Calculated properties

crystal, symmetry, case, method, result
I4/mcm CsN3(112) on Pnma BaCeO3(001), -, -, r2SCAN+rVV10, work of separation (WoS) 0.804 J/m^2; smallest cross-interface atomic separation 2.64 Å; interfacial dipole energy -1.23 eV
TlHBr2, I4/mcm, -, HSE06 hybrid DFT, theoretical minimum direct band gap 2.76 eV; theoretical band gap in the presence of spin-orbit coupling 2.51 eV; theoretical Eg^dir (with SOC) 2.51 eV
CaPd2Sn, Pmmn, -, r2SCAN meta-GGA, imaginary part of the dielectric constant due to interband transitions at 3 eV 7.5; imaginary part of the dielectric constant due to interband transitions at 5 eV 6.7
Ag1 O6 Se2 Tl1, C2/c, -, r2SCAN meta-GGA, Vzz at the Tl nucleus -5.35 ×10²¹ V/m²; electric field gradient asymmetry η at the thallium nucleus 0.46; Vzz at the Ag nucleus 14.7 ×10²¹ V/m²; electric field gradient asymmetry η at the silver nucleus 0.22; Vzz at the Se nucleus -34.0 ×10²¹ V/m²; electric field gradient asymmetry η at the selenium nucleus 0.07
Al8 Mn4 Yb1, I4/mmm, -, r2SCAN meta-GGA, K0 89 GPa
C16H18N4O2, P-1, -, r2SCAN+rVV10 shifted to the HSE06 gap, direct absorption onset at α = 1 μm⁻¹ 4.81 eV; theoretical absorption onset energy minus bandgap 0.16 eV; direct absorption onset at α = 10 μm⁻¹ 5.09 eV; coefficient of direct absorption for 589 nm light 0.00 per μm; maximum theoretical PV efficiency for a 0.5-micrometer-thick absorber (direct absorption only) 0.0 %
Ga3 Ir5, Cmmm, -, r2SCAN meta-GGA, theoretical band gap in the presence of spin-orbit coupling 0.00 eV
Pd1 Rh4 Ru1, P4/mmm, -, r2SCAN meta-GGA, "ħω_p (intraband, unscreened) 7.54 eV; smallest principal Drude plasma energy ħω_p 6.52 eV; position of the lowest plasmon resonance 8.99 eV; localised surface plasmon Q factor (−ε1/ε2) for 633 nm light 1.1; total solar absorptance of an opaque surface 17 %; fraction of daylight transmitted by a 10-nm-thick film 11 %"
ErCrO3, Pnma, at 600 K, r2SCAN+U, a-axis lattice thermal conductivity 4.7 W m-1 K-1; LTC along the b-axis 4.0 W m-1 K-1; lattice thermal conductivity along the c axis 4.2 W m-1 K-1
N1 O3 Sr2 Tc1, Cmcm, -, r2SCAN meta-GGA, electron effective mass for density of states calculations 4.2 m₀; Nc at 300 K 2.1e+20 per cm³; spacing of the two lowest conduction bands in the spin channel of the CBM 0.19 eV; hole effective mass 0.60 m₀; hole DOS effective mass 6.2 m₀; NV (300 K) 3.8e+20 per cm³
B2 C2 Ca1, I4/mcm, "phosphorus substituting for carbon (P_C), in the growth that favours it most", r2SCAN with HSE06 band edges, "E_f(q = +1, EF = E_VBM) 1.61 eV; E_f(q = 0, EF = E_VBM) 2.58 eV"
Ge1 O5 Pd1 Sr1, C2/c, -, r2SCAN meta-GGA, formation energy -1.71 eV atom⁻¹